Calculated properties

r²SCAN run on NbWIr2 (space group Pmmm) finished: permittivity at 633 nm (ε1) = 11, permittivity at 633 nm (ε2) = 27
r²SCAN+rVV10 run on RbUTaS6 (space group P312) finished: bulk over shear modulus = 2.66, longitudinal sound speed = 2.88 km/s, transverse sound speed = 1.44 km/s, mean sound speed = 1.61 km/s, Debye temperature = 156 K, minimum lattice thermal conductivity = 0.34 W/(m K)
r²SCAN+rVV10 run on CrTaSe4 (space group P2/m) finished: elastic constant (C44) = 7.6 GPa, elastic constant (C55) = 5.9 GPa, elastic constant (C66) = 42.7 GPa, elastic constant (C15) = 1.2 GPa, elastic constant (C25) = -0.1 GPa, elastic constant (C35) = 0.2 GPa
HSE06 run on wurtzite zinc oxide (space group P63mc), pair made of a substitutional N impurity at the O site and a substitutional Li impurity at the Zn site finished: net spin moment (charge -1) = 1 μB
HSE06 run on NaMgCrF6 (space group P-31c) finished: sizes of the largest moments within atomic spheres (Cr) = 2.44 μB
GFN1-xTB (tight binding) run on Cu2ZnI4 (space group P-42m) finished: lowest optical phonon at the zone centre (negative if imaginary) = 57.00 cm⁻¹
r²SCAN run on Ba4PdSi3 (space group Pmm2) finished: shear modulus = 14.1 GPa, Young's modulus = 36.7 GPa, Poisson ratio = 0.30, density = 4.81 g/cm³, hydrostatic bulk modulus = 29.6 GPa, universal anisotropy index = 0.57
r²SCAN run on Mo2As3 (space group C2/m) finished: interband ε2 (0.5 eV) = 40, interband ε2 (0.75 eV) = 32, interband ε2 (1 eV) = 21, interband ε2 (1.25 eV) = 21, interband ε2 (1.5 eV) = 20, interband ε2 (2 eV) = 15
r²SCAN run on MoRhSi (space group Pnma) finished: field gradient Vzz (Si) = 0.79 ×10²¹ V/m², field gradient's asymmetry (Si) = 0.44
r²SCAN run on LiSr2NH2 (space group Pnma), 300 K finished: median speed (heat carriers along the worst direction) = 2.2 km/s, median lifetime (heat carriers along the worst direction) = 31 ps
r²SCAN+rVV10 run on C6H7ClN2O3 (space group P21/c) finished: electrons per atom (filled shells, C 2p) = 2.6, band centre from the valence band top (filled shells, C 2p) = -5.53 eV, electrons per atom (filled shells, H 1s) = 0.6, band centre from the valence band top (filled shells, H 1s) = -5.90 eV, electrons per atom (filled shells, O 2p) = 4.2, band centre from the valence band top (filled shells, O 2p) = -4.07 eV
r²SCAN run on Gd3CuSiS7 (space group P63), at 300 K finished: lattice thermal conductivity within one 100 nm grain (a) = 1.3 W/(m K), lattice thermal conductivity within one 100 nm grain (b) = 1.3 W/(m K), lattice thermal conductivity within one 100 nm grain (c) = 1.9 W/(m K)